Computed values

Ni6TiGe4 (space group P-6m2) by PBEsol -> formation energy from the elements -0.42 eV atom⁻¹
Zn5Ga2Al (space group Pbam) by r2SCAN -> formation energy from the elements 0.06 eV atom⁻¹